Computed values

[HSE06 with spin–orbit coupling] junction between Al₀.₈₇₅In₀.₁₂₅N and GaN on a (0001) GaN substrate: conduction band offset (GaN relative to Al0.875In0.125N) = -0.651 eV, computed bandgap of Al0.875In0.125N = 4.34 eV, computed bandgap of GaN = 3.22 eV
[HSE06 with spin–orbit coupling] In0.25Ga0.75As0.375P0.625/AlAs on GaAs(001): conduction band offset (AlAs relative to In₀.₂₅Ga₀.₇₅As₀.₃₇₅P₀.₆₂₅) = -0.012 eV, valence band offset (In₀.₂₅Ga₀.₇₅As₀.₃₇₅P₀.₆₂₅ relative to AlAs) = 0.350 eV, computed bandgap of In₀.₂₅Ga₀.₇₅As₀.₃₇₅P₀.₆₂₅ = 1.634 eV, computed bandgap of AlAs = 1.971 eV
[HSE06 with spin–orbit coupling] junction between Al₀.₀₆₂₅In₀.₉₃₇₅As and Hg₀.₅Mg₀.₅S₀.₂₅Se₀.₄₃₇₅Te₀.₃₁₂₅ on a (110) GaSb substrate (remark: this method failed a lab check: barrier for electrons): conduction band offset (Hg0.5Mg0.5S0.25Se0.4375Te0.3125 relative to Al0.0625In0.9375As) = 0.295 eV
[HSE06 with spin–orbit coupling] Si0.09375Ge0.90625/MgS on Hg0.25Mg0.75S(110) (remark: this method failed a lab check: barrier for electrons): conduction band offset (MgS relative to Si₀.₀₉₃₇₅Ge₀.₉₀₆₂₅) = 0.589 eV
[a dielectric-dependent hybrid with spin–orbit coupling] β-Al1.25In0.5Ga0.25O3/β-Al0.5Ga1.5O3 on β-AlGaO3(010): conduction band offset (β-Al₀.₅Ga₁.₅O₃ relative to β-Al₁.₂₅In₀.₅Ga₀.₂₅O₃) = 0.218 eV, computed bandgap of β-Al₁.₂₅In₀.₅Ga₀.₂₅O₃ = 5.68 eV, computed bandgap of β-Al₀.₅Ga₁.₅O₃ = 5.67 eV
[HSE06 with spin–orbit coupling] junction between In₀.₅Al₀.₂₅Ga₀.₂₅As and AlSb₀.₀₆₂₅As₀.₉₃₇₅ on a (001) InP substrate: conduction band offset (AlSb0.0625As0.9375 relative to In0.5Al0.25Ga0.25As) = 0.389 eV, valence band offset (In0.5Al0.25Ga0.25As relative to AlSb0.0625As0.9375) = 0.157 eV, computed bandgap of In₀.₅Al₀.₂₅Ga₀.₂₅As = 1.013 eV, computed bandgap of AlSb0.0625As0.9375 = 1.559 eV
[HSE06 with spin–orbit coupling] AlAs0.875P0.125/GaAs on Al0.375Ga0.625As(001): conduction band offset (GaAs relative to AlAs₀.₈₇₅P₀.₁₂₅) = -0.037 eV, valence band offset (AlAs₀.₈₇₅P₀.₁₂₅ relative to GaAs) = -0.636 eV, computed bandgap of AlAs₀.₈₇₅P₀.₁₂₅ = 1.966 eV, computed bandgap of GaAs = 1.293 eV
[HSE06 with spin–orbit coupling] junction between GaN and AlN on a (0001) Al₀.₈₇₅Ga₀.₁₂₅N substrate: conduction band offset (AlN relative to GaN) = 1.402 eV, computed bandgap of GaN = 3.318 eV, computed bandgap of AlN = 5.566 eV [experiment: the interface of AlN with GaN: conduction band offset = 1.45 eV (in size, (0001) face, AlN on GaN(0001), photoemission)]
[HSE06 with spin–orbit coupling] junction between Ga₀.₅₆₂₅In₀.₄₃₇₅P and In₀.₅Ga₀.₅As₀.₃₇₅P₀.₆₂₅ on a (110) AlP₀.₈₇₅Sb₀.₁₂₅ substrate: conduction band offset (In0.5Ga0.5As0.375P0.625 relative to Ga0.5625In0.4375P) = -0.231 eV, valence band offset (Ga0.5625In0.4375P relative to In0.5Ga0.5As0.375P0.625) = -0.340 eV, computed bandgap of Ga0.5625In0.4375P = 1.96 eV, computed bandgap of In₀.₅Ga₀.₅As₀.₃₇₅P₀.₆₂₅ = 1.39 eV
[HSE06 with spin–orbit coupling] junction between Ga₀.₅Al₀.₅Sb and AlSb on a (001) GaSb substrate: conduction band offset (AlSb relative to Ga0.5Al0.5Sb) = 0.044 eV, valence band offset (Ga0.5Al0.5Sb relative to AlSb) = 0.228 eV, computed bandgap of Ga0.5Al0.5Sb = 1.184 eV, computed bandgap of AlSb = 1.456 eV
[HSE06 with spin–orbit coupling] junction between ZnSe₀.₆₂₅S₀.₃₇₅ and Mg₀.₂₅Zn₀.₇₅Se on a (001) Zn₀.₁₈₇₅Mg₀.₈₁₂₅S substrate: conduction band offset (Mg0.25Zn0.75Se relative to ZnSe0.625S0.375) = -0.010 eV, valence band offset (ZnSe0.625S0.375 relative to Mg0.25Zn0.75Se) = -0.016 eV, computed bandgap of ZnSe0.625S0.375 = 2.570 eV, computed bandgap of Mg0.25Zn0.75Se = 2.544 eV
[HSE06 with spin–orbit coupling] Al0.5625Ga0.4375As/In0.1875Ga0.8125P0.6875Sb0.3125 on GaAs(001): conduction band offset (In₀.₁₈₇₅Ga₀.₈₁₂₅P₀.₆₈₇₅Sb₀.₃₁₂₅ relative to Al₀.₅₆₂₅Ga₀.₄₃₇₅As) = -0.0190 eV, valence band offset (Al₀.₅₆₂₅Ga₀.₄₃₇₅As relative to In₀.₁₈₇₅Ga₀.₈₁₂₅P₀.₆₈₇₅Sb₀.₃₁₂₅) = -0.577 eV, computed bandgap of Al₀.₅₆₂₅Ga₀.₄₃₇₅As = 1.96 eV, computed bandgap of In₀.₁₈₇₅Ga₀.₈₁₂₅P₀.₆₈₇₅Sb₀.₃₁₂₅ = 1.36 eV
[HSE06 with spin–orbit coupling] junction between Ge and Si₀.₀₆₂₅Ge₀.₈₁₂₅Sn₀.₁₂₅ on a (110) Si₀.₁₈₇₅Ge₀.₈₁₂₅ substrate: conduction band offset (Si₀.₀₆₂₅Ge₀.₈₁₂₅Sn₀.₁₂₅ relative to Ge) = -0.169 eV, computed bandgap of Ge = 0.662 eV
[HSE06 with spin–orbit coupling] junction between Ga0.8125Al0.1875N and In0.0625Al0.375Ga0.5625N on a (101̄0) Ga0.8125Al0.1875N substrate: conduction band offset (In0.0625Al0.375Ga0.5625N relative to Ga0.8125Al0.1875N) = 0.0150 eV, computed bandgap of Ga0.8125Al0.1875N = 3.62 eV, computed bandgap of In₀.₀₆₂₅Al₀.₃₇₅Ga₀.₅₆₂₅N = 3.68 eV
[HSE06 with spin–orbit coupling] junction between Ga₀.₁₂₅Al₀.₈₇₅Sb and Ga₀.₇₅Al₀.₂₅Sb on a (001) GaSb substrate: conduction band offset (Ga0.75Al0.25Sb relative to Ga0.125Al0.875Sb) = -0.237 eV, valence band offset (Ga0.125Al0.875Sb relative to Ga0.75Al0.25Sb) = -0.277 eV, computed bandgap of Ga0.125Al0.875Sb = 1.394 eV, computed bandgap of Ga0.75Al0.25Sb = 0.880 eV
[HSE06 with spin–orbit coupling] In0.5625Ga0.4375P/Al0.3125Ga0.6875As0.625P0.375 on GaP0.8125Sb0.1875(110): conduction band offset (Al₀.₃₁₂₅Ga₀.₆₈₇₅As₀.₆₂₅P₀.₃₇₅ relative to In₀.₅₆₂₅Ga₀.₄₃₇₅P) = 0.187 eV, valence band offset (In₀.₅₆₂₅Ga₀.₄₃₇₅P relative to Al₀.₃₁₂₅Ga₀.₆₈₇₅As₀.₆₂₅P₀.₃₇₅) = -0.00919 eV, computed bandgap of In₀.₅₆₂₅Ga₀.₄₃₇₅P = 1.80 eV, computed bandgap of Al₀.₃₁₂₅Ga₀.₆₈₇₅As₀.₆₂₅P₀.₃₇₅ = 1.98 eV
[HSE06 with spin–orbit coupling] InP/In0.5625Ga0.4375As on InP(110): conduction band offset (In₀.₅₆₂₅Ga₀.₄₃₇₅As relative to InP) = -0.321 eV, valence band offset (InP relative to In₀.₅₆₂₅Ga₀.₄₃₇₅As) = -0.455 eV, computed bandgap of InP = 1.384 eV, computed bandgap of In₀.₅₆₂₅Ga₀.₄₃₇₅As = 0.608 eV
[HSE06 with spin–orbit coupling] junction between GaP₀.₃₇₅As₀.₆₂₅ and Al₀.₁₈₇₅Ga₀.₈₁₂₅As₀.₇₅P₀.₂₅ on a (001) GaAs substrate: conduction band offset (Al0.1875Ga0.8125As0.75P0.25 relative to GaP0.375As0.625) = 0.0513 eV, valence band offset (GaP0.375As0.625 relative to Al0.1875Ga0.8125As0.75P0.25) = 0.0747 eV, computed bandgap of GaP0.375As0.625 = 1.61 eV, computed bandgap of Al₀.₁₈₇₅Ga₀.₈₁₂₅As₀.₇₅P₀.₂₅ = 1.73 eV
[a dielectric-dependent hybrid with spin–orbit coupling] junction between BaTiO₃ and Ba₀.₅Sr₀.₅Hf₀.₂₅Ti₀.₇₅O₃ on a (001) KNbO₃ substrate (remark: this method failed a lab check: barrier for electrons): conduction band offset (Ba₀.₅Sr₀.₅Hf₀.₂₅Ti₀.₇₅O₃ relative to BaTiO₃) = 0.0274 eV
[a dielectric-dependent hybrid with spin–orbit coupling] junction between Ag0.5Na0.5NbO3 and NaTaO3 on a (001) Ag0.5Na0.5NbO3 substrate (remark: this method failed a lab check: barrier for electrons): conduction band offset (NaTaO3 relative to Ag0.5Na0.5NbO3) = 0.908 eV
[HSE06 with spin–orbit coupling] junction between Zn₀.₇₅Mg₀.₂₅O and Zn₀.₈₇₅Mg₀.₁₂₅O on a (0001) GaN substrate: conduction band offset (Zn0.875Mg0.125O relative to Zn0.75Mg0.25O) = -0.187 eV, computed bandgap of Zn0.75Mg0.25O = 3.02 eV, computed bandgap of Zn0.875Mg0.125O = 2.73 eV
[HSE06 with spin–orbit coupling] junction between Sn0.125Ge0.875 and Ge on a (001) Sn0.125Ge0.875 substrate: conduction band offset (Ge relative to Sn0.125Ge0.875) = 0.115 eV, valence band offset (Sn0.125Ge0.875 relative to Ge) = 0.0185 eV, computed bandgap of Sn0.125Ge0.875 = 0.268 eV, computed bandgap of Ge = 0.401 eV
[HSE06 with spin–orbit coupling] Hg0.3125Mg0.6875Se0.75Te0.25/Hg0.125Cd0.875Se on CdSe(001): conduction band offset (Hg₀.₁₂₅Cd₀.₈₇₅Se relative to Hg₀.₃₁₂₅Mg₀.₆₈₇₅Se₀.₇₅Te₀.₂₅) = -0.517 eV, valence band offset (Hg₀.₃₁₂₅Mg₀.₆₈₇₅Se₀.₇₅Te₀.₂₅ relative to Hg₀.₁₂₅Cd₀.₈₇₅Se) = 0.057 eV, computed bandgap of Hg₀.₃₁₂₅Mg₀.₆₈₇₅Se₀.₇₅Te₀.₂₅ = 1.600 eV, computed bandgap of Hg₀.₁₂₅Cd₀.₈₇₅Se = 1.140 eV
[HSE06 with spin–orbit coupling] junction between Ga₀.₇₅Al₀.₂₅Sb and Ga₀.₁₈₇₅In₀.₈₁₂₅As on a (001) InAs substrate: conduction band offset (Ga0.1875In0.8125As relative to Ga0.75Al0.25Sb) = -1.083 eV, valence band offset (Ga0.75Al0.25Sb relative to Ga0.1875In0.8125As) = 0.448 eV, computed bandgap of Ga0.75Al0.25Sb = 0.898 eV, computed bandgap of Ga0.1875In0.8125As = 0.262 eV